{"formula": "Y3RhAu2Zn3", "sg": "P-62m", "xc": "DFT (r2SCAN)", "ε1 at 633 nm": -7.2, "imaginary part of the dielectric function at 633 nm": 12}
{"formula": "LaYAl", "sg": "I4mm", "xc": "DFT (r2SCAN)", "ε1 at 633 nm": -7.6, "imaginary part of the dielectric function at 633 nm": 21}
{"formula": "Ca3Ir4Si4", "sg": "Immm", "xc": "DFT (r2SCAN)", "ε1 at 633 nm": 0.10, "imaginary part of the dielectric function at 633 nm": 17}
{"formula": "Mg2Pt2Zn", "sg": "Immm", "xc": "DFT (r2SCAN)", "ε1 at 633 nm": -1.9, "imaginary part of the dielectric function at 633 nm": 9.4}
{"formula": "YRhZn2", "sg": "Cmcm", "xc": "DFT (r2SCAN)", "ε1 at 633 nm": -8.8, "imaginary part of the dielectric function at 633 nm": 15}
{"formula": "LaYCo2Sn2C", "sg": "Cm", "xc": "DFT (r2SCAN)", "ε1 at 633 nm": 3.0, "imaginary part of the dielectric function at 633 nm": 17}
{"formula": "Nb4CoSi", "sg": "P4/mcc", "xc": "DFT (r2SCAN)", "ε1 at 633 nm": 5.2, "imaginary part of the dielectric function at 633 nm": 32}
{"formula": "Rh2GeSi", "sg": "Pmn21", "xc": "DFT (r2SCAN)", "ε1 at 633 nm": 19, "imaginary part of the dielectric function at 633 nm": 15}
{"formula": "LaNiN", "sg": "P42/mmc", "xc": "DFT (r2SCAN)", "ε1 at 633 nm": 4.3, "imaginary part of the dielectric function at 633 nm": 15}
{"formula": "BaIr2GaGe", "sg": "I4mm", "xc": "DFT (r2SCAN)", "ε1 at 633 nm": 3.0, "imaginary part of the dielectric function at 633 nm": 15}
{"formula": "Sr2Ni2Cu", "sg": "R-3m", "xc": "r²SCAN+rVV10", "ε1 at 633 nm": -3.8, "imaginary part of the dielectric function at 633 nm": 8.9}
{"formula": "BaPdP2", "sg": "Cmcm", "xc": "DFT (r2SCAN)", "ε1 at 633 nm": -1.4, "imaginary part of the dielectric function at 633 nm": 7.8}
{"formula": "NiZr2Te4", "sg": "Cm", "xc": "r²SCAN+rVV10", "ε1 at 633 nm": 7.4, "imaginary part of the dielectric function at 633 nm": 12}
{"formula": "Y8CAs3Te3", "sg": "R-3m", "xc": "r²SCAN+rVV10", "ε1 at 633 nm": 5.5, "imaginary part of the dielectric function at 633 nm": 4.4}
{"formula": "LaMg8Ag4", "sg": "I4/mmm", "xc": "DFT (r2SCAN)", "ε1 at 633 nm": -14, "imaginary part of the dielectric function at 633 nm": 16}
{"formula": "Au4ZnAl2", "sg": "Pbam", "xc": "DFT (r2SCAN)", "ε1 at 633 nm": -7.9, "imaginary part of the dielectric function at 633 nm": 19}
{"formula": "DyP", "sg": "Fm-3m", "xc": "DFT (r2SCAN)", "ε1 at 633 nm": 7.2, "imaginary part of the dielectric function at 633 nm": 10}
{"formula": "Ta3Ru", "sg": "Immm", "xc": "DFT (r2SCAN)", "ε1 at 633 nm": -0.70, "imaginary part of the dielectric function at 633 nm": 32}
{"formula": "Mg6PdCd2", "sg": "P-62m", "xc": "DFT (r2SCAN)", "ε1 at 633 nm": -24, "imaginary part of the dielectric function at 633 nm": 22}
{"formula": "CoIr2", "sg": "Immm", "xc": "DFT (r2SCAN)", "ε1 at 633 nm": -11, "imaginary part of the dielectric function at 633 nm": 41}
{"formula": "TiFePdGa", "sg": "F-43m", "xc": "DFT (r2SCAN)", "ε1 at 633 nm": 7.3, "imaginary part of the dielectric function at 633 nm": 20}
{"formula": "La6Se5S", "sg": "C2/m", "xc": "r²SCAN+rVV10", "ε1 at 633 nm": -1.7, "imaginary part of the dielectric function at 633 nm": 2.2}
{"formula": "Co2FeAl", "sg": "Fm-3m", "xc": "DFT (r2SCAN)", "ε1 at 633 nm": 23, "imaginary part of the dielectric function at 633 nm": 40}
{"formula": "SrCu2Si", "sg": "Cmcm", "xc": "DFT (r2SCAN)", "ε1 at 633 nm": -3.6, "imaginary part of the dielectric function at 633 nm": 12}